DFT results

Crystal, Space group, Theory, Result
Pt₂CuAl₄, "R3̄m, No. 166", DFT-r2SCAN, "unit cell volume (hexagonal axes, 21 atoms) 317.2 Å³"
GaAl₂PAs₂, "I4̄m2, No. 119", GFN1-xTB (tight binding), unit cell volume 265.9 Å³; number of atoms in the cell 12